Computed values

According to r²SCAN+rVV10 and r²SCAN, BaSrMgBi2 (Cmc21) has a maximum thickness-shear-mode (TSM) coupling coefficient k² of 13.7 %, a largest effective transverse piezoelectric coefficient of a clamped film of 0.92 C/m² and a maximum piezoelectric energy-harvesting figure of merit (FOM) of 5.0 GPa.

According to r²SCAN+rVV10 and r²SCAN, orthorhombic K₇TaAs₄ (Pmn2₁) has a maximum thickness-shear-mode (TSM) coupling coefficient k² of 3.8 %, a largest effective transverse piezoelectric coefficient of a clamped film of 0.26 C/m² and a maximum piezoelectric energy-harvesting figure of merit (FOM) of 0.7 GPa.

According to r2SCAN, rhombohedral K₂Ca₂(CO₃)₃ (R3) has a maximum thickness-shear-mode (TSM) coupling coefficient k² of 16.1 %, a largest effective transverse piezoelectric coefficient of a clamped film of 0.70 C/m² and a maximum piezoelectric energy-harvesting figure of merit (FOM) of 6.6 GPa.

According to r²SCAN+rVV10 and r²SCAN, cubic Ag₃TaTe₄ (P4̄3m) has a maximum thickness-shear-mode (TSM) coupling coefficient k² of 2.1 %, a largest effective transverse piezoelectric coefficient of a clamped film of 0.15 C/m² and a maximum piezoelectric energy-harvesting figure of merit (FOM) of 0.34 GPa.

At the r2SCAN level, hexagonal BaTiSi₃O₉ (P6̄c2) shows a maximum thickness-shear-mode (TSM) coupling coefficient k² of 0.0 %, a largest effective transverse piezoelectric coefficient of a clamped film of 0.01 C/m² and a maximum piezoelectric energy-harvesting figure of merit (FOM) of 0 GPa.

According to r2SCAN, Cu2CdGeSe2S2 (C2) has a maximum thickness-shear-mode (TSM) coupling coefficient k² of 0.7 %, a largest effective transverse piezoelectric coefficient of a clamped film of 0.20 C/m² and a maximum piezoelectric energy-harvesting figure of merit (FOM) of 0.3 GPa.

According to r2SCAN, orthorhombic Ca₂InAlO₅ (Cmc2₁) has a maximum thickness-shear-mode (TSM) coupling coefficient k² of 5.4 %, a largest effective transverse piezoelectric coefficient of a clamped film of 0.84 C/m² and a maximum piezoelectric energy-harvesting figure of merit (FOM) of 5.3 GPa.

According to r²SCAN+rVV10 and r²SCAN, tetragonal Ba₂Sr₂BiSbO (I4mm) has a maximum thickness-shear-mode (TSM) coupling coefficient k² of 3.0 %, a largest effective transverse piezoelectric coefficient of a clamped film of 0.36 C/m² and a maximum piezoelectric energy-harvesting figure of merit (FOM) of 0.46 GPa.